Calculated properties

PtAu4Ag4 (I4/mmm) by DFT-r2SCAN → cell volume (Z = 2) 308.5 Å³
Na<sub>6</sub>CuPd<sub>2</sub>O<sub>6</sub> (C2/m) by DFT-r2SCAN → cell volume V 398.4 Å³, number of formula units Z 2, volume per atom 13.28 Å³
Ni<sub>2</sub>Cr<sub>2</sub>Se<sub>5</sub> (C2/m) by r2SCAN+rVV10 → unit cell volume (36 atoms) 665.6 Å³
Ba<sub>3</sub>Ag<sub>3</sub>Zn<sub>8</sub> (Immm) by DFT-r2SCAN → cell volume 661.6 Å³, number of formula units Z 2
SnCSi22 (P1) by DFT-r2SCAN → conventional cell volume (24 atoms) 469.1 Å³
ZrTaSn<sub>2</sub>S<sub>8</sub> (P2/m) by SCAN+rVV10 → cell volume V (Z = 1) 271.3 Å³, volume per atom 22.61 Å³
NaIn(CO<sub>3</sub>)<sub>2</sub> (P2<sub>1</sub>/c) by DFT-r2SCAN → cell volume (20 atoms) 227.8 Å³
Li<sub>2</sub>Pd<sub>3</sub>Zn (P4/mmm) by MACE-MPA-0 (machine-learned potential) → unit-cell volume (Z = 1) 83.20 Å³
Rb<sub>2</sub>BaBr<sub>4</sub> (I-42d) by r2SCAN+rVV10 → cell volume (28 atoms) 983.6 Å³
CoPtCu2 (P2/m) by DFT-PBE → unit-cell volume (4 atoms) 51.42 Å³, volume per atom 12.85 Å³
MgAg6Sb (P4/mmm) by DFT-r2SCAN → unit cell volume (8 atoms) 147.4 Å³
Zr<sub>6</sub>Ge<sub>2</sub>N (P-31m) by DFT-r2SCAN → cell volume 184.4 Å³, number of formula units Z 1
In3Al3N2As4 (P3m1) by DFT-PBEsol → unit cell volume 250.2 Å³, number of formula units Z 1
Sn<sub>2</sub>Ge<sub>3</sub>S<sub>2</sub>Te<sub>3</sub> (Cm) by DFT-PBEsol → unit cell volume (20 atoms) 505.5 Å³, volume per atom 25.27 Å³
Co<sub>3</sub>Ni<sub>8</sub>IrSb<sub>12</sub> (P-31m) by DFT-r2SCAN → volume of the unit cell 413.5 Å³, number of atoms in the cell 24, volume per atom 17.23 Å³
magnesium oxide (P4<sub>2</sub>/mnm) by rigid-ion Morse (force field) → unit cell volume (8 atoms) 100.9 Å³, volume per atom 12.62 Å³